Calculated properties

Co₂Te₅ [#15]
functional: HSE06
computed band gap Eg: 0.0 eV

NaCuZrTeSe₂ [#63]
functional: HSE06
computed band gap Eg: 0.3 eV

HfZr₂S₆ [#162]
functional: evGW0@PBEsol
computed band gap Eg: 1.9 eV

Mg4ZnCd3In4 [P-43m]
functional: LDA
computed band gap Eg: 0.0 eV

BaInP [#62], (100) face, 11.4 Å film
functional: GGA-PBEsol
computed band gap Eg: 0.0 eV

KLiNpTe₃ [#11]
functional: r2SCAN+rVV10
computed band gap Eg: 0.8 eV

strontium hafnate [#74]
functional: HSE06
computed band gap Eg: 5.6 eV
lab value: SrHfO3 (cubic perovskite, Pm-3m): band gap 6.1 eV

Eu(NO₃)₃ [#14]
functional: HSE06
computed band gap Eg: 2.8 eV

BaSnO₂ [#14]
functional: r²SCAN
computed band gap Eg: 1.8 eV

Zn₂SnSeS₃ [#8]
functional: PBEsol+U
computed band gap Eg: 1.7 eV

Ga₄As₃Bi [#215]
functional: HSE06
computed band gap Eg: 0.3 eV